Simulation summary

According to r²SCAN+rVV10, AlB2N3 [Cm] (P = 8 GPa) has a largest B–ligand distance in the first coordination shell of 1.473 Å and a relative volume variation of -3.994 %.